Simulation summary

| crystal | symmetry | case | theory | plasma frequency ω_p (r²SCAN, with any spin-orbit correction) [eV] |
|---|---|---|---|---|
| Bi2Y3Te | Immm | - | the bands' velocities (r²SCAN, with PBEsol's spin-orbit correction) | 3.69 |
| MgRh2PdBi2 | Cmmm | spin-orbit: if heavy | the bands' velocities (r²SCAN, with PBEsol's spin-orbit correction) | 3.88 |
| La2PbSi2 | Cmmm | - | the bands' velocities (r²SCAN, with PBEsol's spin-orbit correction) | 3.44 |